Simulation summary

We ran r²SCAN on disodium molybdate in R-3 and found that its total spin moment is 0.00 μB per formula unit.
When intermetallic LaMg3Ir in Pnma is calculated with r2SCAN+rVV10, the total spin moment is 0.00 μB per formula unit.
When Ba6Ni5O15 (barium nickel oxide) in R32 is calculated with SCAN+rVV10, the total spin moment is 2.00 μB per formula unit.
We ran r²SCAN on Y4CO3 in P2/c and found that its total spin moment is 0.00 μB per formula unit.
We ran r2SCAN+rVV10 on Ti3Zn5 in P4/mmm (remark: doubtful; another spin order may be lower) and found that its total spin moment is 2.74 μB per formula unit.
We ran r²SCAN on intermetallic Rh16Pt7Cu in Cm and found that its total spin moment is 0.00 μB per formula unit.
We ran r2SCAN+rVV10 on PtTe8 (platinum telluride) in Fmmm and found that its total spin moment is 0.00 μB per formula unit.
We ran r²SCAN on BaCr2SnS5 (barium chromium tin sulfide) in P-1 (remark: the magnetic order is undecided) and found that its total spin moment is 6.00 μB per formula unit.
When POBr9 in P21/m is calculated with r2SCAN+D4, the total spin moment is 0.00 μB per formula unit.
When LiBe2GaO4 (lithium beryllium gallium oxide) in I-42m is calculated with r²SCAN, the total spin moment is 0.00 μB per formula unit.
When Ti2Co3Al in Cmmm is calculated with rVV10, the total spin moment is 2.00 μB per formula unit.
When Zr2FeB2 (zirconium iron boride) in P4/mbm is calculated with PBE, the total spin moment is 0.29 μB per formula unit.